Computed values

compound	symmetry	theory	result
Zn4Zr	Fm-3m, cubic	r2SCAN	E_hull 0.0 meV per atom; cohesive energy of the solid 2.60 eV per atom; density of states at the Fermi level 0.23 per eV per atom; Sommerfeld parameter γ from the bare DOS at E_F 2.75 mJ/(mol K²); density 7.54 g/cm3
SrAu10Sn	Pmmm	r2SCAN	E_hull 60 meV per atom; cohesive energy of the solid 3.48 eV per atom; density of states at the Fermi level 0.37 per eV per atom; Sommerfeld parameter γ from the bare DOS at E_F 10.6 mJ/(mol K²); density 14.34 g/cm3; heat of formation with spin-orbit effects included -0.204 eV per atom